{"formula": "SnBaSi3O9", "sg": "P-6c2, No. 188", "case": "P substituting for Si (PSi), in the growth that favours it most", "xc": "r²SCAN with HSE06 band edges", "charge-state +1 formation energy (EF at the VB maximum) [eV]": -2.79, "charge-state -1 formation energy (EF at the VB maximum) [eV]": 7.28}
{"formula": "InSiPo", "sg": "R-3m, No. 166", "xc": "r²SCAN+rVV10", "Si–Si nearest-neighbor distance [Å]": 2.50, "NN In–Si separation [Å]": 2.58, "NN In–Po separation [Å]": 2.88}